Compound & Space group & Theory & Result \\
\hline
Ba3GeO & Pnma & hybrid DFT (HSE06) & unit-cell volume (20 atoms) 620.7 Å³ \\
Ag3VO4 (silver orthovanadate) & R3c, no. 161 & DFT (r2SCAN) & cell volume (hexagonal axes) 686.9 Å³; number of atoms in the cell 48; volume per atom 14.31 Å³ \\
CaHfO3 & Cmcm & DFT (r2SCAN) & unit cell volume 248.6 Å³; number of formula units Z 4; volume per atom 12.43 Å³ \\
NiPtAl2 & P4/mmm, no. 123 & DFT (PBEsol) & conventional cell volume 52.61 Å³; number of formula units Z 1 \\